Simulation summary

compound & space group & functional & result & experiment \\
\hline
orthorhombic TaNbO₄ & Cmmm & r2SCAN+rVV10, for the best-conducting or the mean polarisation & lowest plasmon energy for the most conductive or the average polarisation 3.14 eV & - \\
C15 YIr₂ & - & MS2 & DOS within ~0.2 eV of EF 0.603 states/eV per atom & - \\
rhombohedral Ba₁₀N₅Br₄Cl & R3̄m & r2SCAN+rVV10 & E_f -1.53 eV/atom & - \\
monoclinic Na₂CaSiO₄ & Pc & PBEsol & mass per unit volume 2.60 g cm⁻³ & Na2CaSiO4 (isometric, P213): density = 2.79 g/cm³ \\